r²SCAN run on Cu₂AgPS₄ [Pmn2₁] finished: rms displacement along one axis (Ag, 0 K) = 5.3 pm, rms displacement along one axis (Ag, 300 K) = 15.5 pm